CaLa₃Pt₂ in Pmc2₁, no. 26 was studied in r²SCAN, where its magnetic moment per formula unit equals 0.00 μB.

Within r²SCAN, Mn₂FePdCoNi in I4mm, no. 107 (remark: another spin order may be lower) is found to have a magnetic moment per formula unit of 13.74 μB.

MgCd₂(O₂)₃ in C2/m, no. 12 was studied in r²SCANh, where its magnetic moment per formula unit equals 0.00 μB.

Within r²SCAN, Nb₄FeP in I422, no. 97 is found to have a magnetic moment per formula unit of 0.00 μB.